Computed values

We ran r2SCAN on GaAlGeO$_5$ (space group P2$_1$/c) and found that its ρ is 5.68 g/cc, its E$_{hull}$ (compound itself excluded from the hull) is 67 meV atom⁻¹ and its atomisation energy per atom is 5.37 eV per atom.